First-principles data

With HSE06, we obtain for interstitial H in MgO [Fm-3m] (remark: shallow levels aren't counted) a highest stable charge state of 1 e and a lowest stable q of -1 e.
With HSE06, we obtain for Si on N's site next to interstitial O in beta-Si3N4 [P63/m] (remark: Si_N–O_i(+3) can rearrange into a lower defect; the host may rearrange around Si_N–O_i(+3); Si_N–O_i can rearrange into a lower defect; shallow levels aren't counted) a highest stable charge state of 3 e.
Calculations on C at the Al position neighboring Zn at the Al position (C_Al–Zn_Al) in alpha-Al2O3 [No. 167] with HSE06 (remark: shallow levels aren't counted) yield a highest stable charge state of 3 e.
Calculations on Be at the Ga position neighboring a Ga-on-As antisite defect (Be_Ga–Ga_As) in GaAs with HSE06 (remark: shallow levels aren't counted) yield a highest stable charge state of 1 e and a lowest stable q of -2 e.
With HSE06, we obtain for Ca at the Hf position neighboring Lu at the Hf position (Ca_Hf–Lu_Hf) in monoclinic HfO2 [No. 14] (remark: the host may rearrange around Ca_Hf–Lu_Hf(+2); shallow levels aren't counted) a highest stable charge state of 2 e.
With HSE06, we obtain for a H interstitial neighboring a H interstitial (H_i–H_i) in 4H-SiC (remark: shallow levels aren't counted) a highest stable charge state of 2 e and a lowest stable q of -2 e.
Calculations on Zn on Ga's site next to a vacancy of N in wurtzite GaN [P63mc] with HSE06 (remark: shallow levels aren't counted) yield a highest stable charge state of 2 e and a lowest stable q of 0 e.